At the r²SCAN + spin-orbit coupling level, YFeNiSi2 (I-4m2) shows a magnetic anisotropy constant of -0.38 MJ/m³ and a magnetic anisotropy energy of -0.18 meV per magnetic atom.
At the r²SCAN + spin-orbit coupling level, Sr<sub>2</sub>AlRuO<sub>6</sub> (R-3m, #166) shows a magnetic anisotropy constant of -0.36 MJ/m³ and a magnetic anisotropy energy of -0.27 meV per magnetic atom.
According to r²SCAN + spin-orbit coupling, ZrVS4 (C2/m) has a magnetic anisotropy constant of 0.19 MJ/m³ and a spin magnetisation of 0.10 T.
According to r²SCAN + spin-orbit coupling, Nb<sub>3</sub>VSe<sub>6</sub> (P6<sub>3</sub>22, #182) has a magnetic anisotropy constant of 0.059 MJ/m³, a magnetic anisotropy energy of 0.075 meV per magnetic atom and a spin magnetisation of 0.12 T.